Formula & Symmetry & Case & Method & Remark & Result \\
\hline
ScAl7N8 & Cm & interstitial Al & r2SCAN with HSE06 band edges & - & unpaired electrons (charge +3) 0.00; unpaired electrons (charge +1) 0.00; unpaired electrons (charge 0) 1; unpaired electrons (charge -1) 0.00; unpaired electrons (charge -2) 1 \\
MgZnSe2 & Cm & Zn vacancy, site 2a at 0.75 0 0.25 & r2SCAN+rVV10 with HSE06 band edges & - & unpaired electrons (charge +2) 0.00; unpaired electrons (charge -1) 1; unpaired electrons (charge -2) 0.00 \\
monoclinic Rb2(OH)Br & P21/m, #11 & bromine self-interstitial (Br_{i}) & r2SCAN+rVV10 with HSE06 band edges & - & unpaired electrons (charge +1) 0.00; unpaired electrons (charge 0) 1; unpaired electrons (charge -1) 0.00 \\
monoclinic Na8Ga2O7 & P21/c, #14 & fluorine atom occupying an oxygen lattice site (F_{O}), 4e (0.04, 0.65, 0.61) & r2SCAN with HSE06 band edges & further charges may be stable & unpaired electrons (charge +1) 0.00; unpaired electrons (charge 0) 1 \\
monoclinic Ba2LaNbO6 & C2/m, #12 & fluorine atom occupying an oxygen lattice site (F_{O}), Wyck. 4i, x/a = 0.27, y/b = 0, z/c = 0.2 & r2SCAN with HSE06 band edges & further charges may be stable & unpaired electrons (charge +1) 0.00; unpaired electrons (charge 0) 1 \\
orthorhombic La3GaO6 & Cmc21, #36 & chromium atom occupying a gallium lattice site (Cr_{Ga}) & r2SCAN with HSE06 band edges & - & unpaired electrons (charge +3) 0.00; unpaired electrons (charge +2) 1; unpaired electrons (charge +1) 2; unpaired electrons (charge 0) 3; unpaired electrons (charge -1) 4; unpaired electrons (charge -2) 5 \\
monoclinic ordered Mg0.75Zn0.25O & Cm, #8 & oxygen self-interstitial (O_{i}) & r2SCAN with HSE06 band edges & - & unpaired electrons (charge +1) 1; unpaired electrons (charge 0) 0.00; unpaired electrons (charge -1) 1; unpaired electrons (charge -2) 0.00 \\
rhombohedral ordered Ga0.5Al0.5Sb & R3m, #160 & antimony-on-aluminum antisite (Sb_{Al}) & r2SCAN+rVV10 with HSE06 band edges & - & unpaired electrons (charge +2) 0.00; unpaired electrons (charge +1) 1; unpaired electrons (charge 0) 0.00 \\
zinc-blende beryllium sulfide & - & sulfur self-interstitial (S_{i}) & r2SCAN with HSE06 band edges & - & unpaired electrons (charge +2) 0.00; unpaired electrons (charge +1) 1; unpaired electrons (charge 0) 0.00 \\
tetragonal Sr2TeF2 & I4/mmm, #139 & tellurium-site vacancy (V_{Te}) & r2SCAN with HSE06 band edges & further charges may be stable & unpaired electrons (charge +2) 0.00; unpaired electrons (charge +1) 1; unpaired electrons (charge 0) 0.00 \\
tetragonal AgGaSiSe4 & I-4, #82 & gallium-site vacancy (V_{Ga}) & r2SCAN+rVV10 with HSE06 band edges & further charges may be stable & unpaired electrons (charge +2) 1; unpaired electrons (charge +1) 0.00; unpaired electrons (charge -1) 0.00; unpaired electrons (charge -2) 1; unpaired electrons (charge -3) 0.00 \\
gallium arsenide & - & interstitial cobalt atom (Co_{i}) & r2SCAN with HSE06 band edges & further charges may be stable & unpaired electrons (charge +1) 2 \\
orthorhombic yttrium molybdate & Pba2, #32 & magnesium atom occupying an yttrium lattice site (Mg_{Y}), 4c (0.19, 0.5, 0.47) & r2SCAN with HSE06 band edges & - & unpaired electrons (charge +1) 0.00; unpaired electrons (charge 0) 1; unpaired electrons (charge -1) 0.00 \\
cubic barium yttrium tantalate & Fm-3m, #225 & nitrogen atom occupying an oxygen lattice site (N_{O}) & r2SCAN with HSE06 band edges & further charges may be stable; The perfect crystal gains by a distortion that a defect or a carrier set off in another calculation, so it is probably unstable at 0 K, and these numbers are for the undistorted form & unpaired electrons (charge +3) 0.00; unpaired electrons (charge +2) 1; unpaired electrons (charge 0) 1; unpaired electrons (charge -1) 0.00 \\
tetragonal ordered Hg0.75Cd0.25S & I-42m, #121 & sulfur-on-cadmium antisite (S_{Cd}) & r2SCAN+rVV10 with HSE06 band edges & further charges may be stable & unpaired electrons (charge +2) 0.00; unpaired electrons (charge +1) 1; unpaired electrons (charge 0) 0.00 \\
rhombohedral Li8TaNb7O24 & R3, #146 & magnesium atom occupying a lithium lattice site (Mg_{Li}), site multiplicity 9, Wyckoff letter b, coordinates 0.17, 0.83, 0.33 & r2SCAN with HSE06 band edges & further charges may be stable & unpaired electrons (charge +1) 0.00; unpaired electrons (charge 0) 1 \\